SrMg$_2$Cl$_6$ (strontium magnesium chloride) [P-31m] was studied in r2SCAN+rVV10, where its density equals 2.59 g/cm³, its energy above competing phases equals 18 meV/atom and its cohesive energy equals 3.94 eV/atom.
FeSnF$_6$ (iron tin fluoride) [P-1] was studied in r2SCAN+U, where its density equals 4.36 g/cm³ and its energy above competing phases equals -55 meV/atom.
Within PBEsol, InGaAlSb$_2$As [C2] is found to have a density of 5.137 g/cm³, a mean distance to the nearest neighbour of 2.570 Å, a lattice constant a of 6.113 Å, a lattice constant b of 18.34 Å, a lattice constant c of 6.113 Å and a β of the conventional cell of 90.07 °.
Within r2SCAN+rVV10, Pb$_3$InTe$_4$ (lead indium telluride) [Pm-3m] is found to have a density of 7.78 g/cm³, an energy above competing phases of 37 meV/atom, a cohesive energy of 3.19 eV/atom and a states at Fermi level of 0.23 per eV per atom.